First-principles data

According to r²SCAN+U, O24P6SnW3 in #1 has a formation energy of -2.33 eV/atom.

According to r2SCAN meta-GGA, GeNi6Se2 in #107 has a formation energy of -0.24 eV/atom.

According to r2SCAN meta-GGA, AlY3 in #59 has a formation energy of -0.18 eV/atom.

According to r²SCAN+U, CoGaAlO4 in P41 has a formation energy of -2.39 eV/atom.

According to HSE06 hybrid DFT, BaO6SrTaY in #82 has a formation energy of -3.32 eV/atom.

According to r²SCAN+U+rVV10, Cl9GeMn2Rb3 in #164 has a formation energy of -1.77 eV/atom.

According to r2SCAN meta-GGA, ZrPt3Si in P4/nmm has a formation energy of -0.86 eV/atom.

At the r2SCAN meta-GGA level, AgMg2InS4 in I-42m shows a formation energy of -1.11 eV/atom.

At the r2SCAN meta-GGA level, a random alloy of Nb0.25Hf0.75B2 in P6/mmm shows a formation energy of -0.99 eV/atom.

At the r2SCAN meta-GGA level, FeMgSb in #129 shows a formation energy of -0.17 eV/atom.

At the DFT (PBEsol) level, Mg2O4V in #227 shows a formation energy of -2.58 eV/atom.

At the r²SCAN+rVV10 level, ordered Cs0.5Rb0.5AlBr4 in #148 shows a formation energy of -1.60 eV/atom.

According to r2SCAN meta-GGA, GaMg2Rh3 in #123 has a formation energy of -0.63 eV/atom.

At the BEEF-vdW, with its ensemble's spread level, Ru2TiGe in Fm-3m shows a formation energy of -0.69 eV/atom.

According to r²SCAN+rVV10, ordered InGaGe0.5Si0.5As1.5P0.5 in #8 has a formation energy of -0.27 eV/atom.

According to r²SCAN+rVV10, CeSe3Tl3 in #11 has a formation energy of -1.07 eV/atom.

At the OFR2 level, ordered Cs1.5K0.5AuAs0.5P0.5 in #6 shows a formation energy of -0.52 eV/atom.

According to r2SCAN meta-GGA, ScSe3Y in #63 has a formation energy of -2.06 eV/atom.

According to r2SCAN meta-GGA, LaN6NbTa2 in #12 has a formation energy of -1.21 eV/atom.

At the r2SCAN meta-GGA level, Ti6NbPt5 in P2/m shows a formation energy of -0.83 eV/atom.

At the r²SCAN+rVV10 level, In3Lu2P5 in #156 shows a formation energy of -0.89 eV/atom.

At the HSE06 hybrid DFT level, LuYAsSb in R3m shows a formation energy of -1.51 eV/atom.

According to r2SCAN meta-GGA, Ca2CoLaSr in #123 has a formation energy of 0.09 eV/atom.

At the r²SCAN+rVV10 level, C12H10N2PtS2 in #15 shows a formation energy of 0.00 eV/atom.

At the HSE06 hybrid DFT level, Nb10Pb7 in P-31m shows a formation energy of 0.20 eV/atom.

At the r2SCAN meta-GGA level, La2RuIr3Si4 in P-4m2 shows a formation energy of -1.06 eV/atom.

According to r2SCAN meta-GGA, BeGa2La2O7 in #113 has a formation energy of -2.92 eV/atom.

According to r²SCAN+rVV10, Hf2WTiTe8 in C2/m has a formation energy of -0.63 eV/atom.

At the r²SCAN+rVV10 level, C14H13N5O2S in #2 shows a formation energy of -0.02 eV/atom.

According to r2SCAN meta-GGA, Na2AuNpO6 in C2/m has a formation energy of -1.90 eV/atom.

According to SOGGA11, AsPS4Sc6 in #12 has a formation energy of -1.89 eV/atom.

In the lab, Fe3P (I-4) shows a formation enthalpy of -39 kcal/mol (298 K). According to r2SCAN meta-GGA, schreibersite (triiron phosphide) has a formation energy of -0.26 eV/atom.